Computed values

formula & symmetry & theory & result \\
\hline
Li2NpTe4Y & No. 10 & r2SCAN+rVV10 & atomisation energy per atom 4.22 eV per atom; ρ 6.05 g cm⁻³ \\
Li3NpRh2S6 & No. 12 & DFT-r2SCAN & atomisation energy per atom 4.39 eV per atom; ρ 5.33 g cm⁻³; DFT+SOC formation energy -1.241 eV per atom \\